Crystal  Space group  Method  Ratio of bulk to shear moduli (K/G)  Longitudinal sound velocity [km/s]  Transverse sound velocity [km/s]  v<sub>m</sub> [km/s]  Θ<sub>D</sub> [K]  Minimum lattice thermal conductivity [W m⁻¹ K⁻¹]
CaIr<sub>2</sub>O<sub>6</sub>  Pnma, #62  r2SCAN meta-GGA  1.93  5.69  3.15  3.51  461  1.3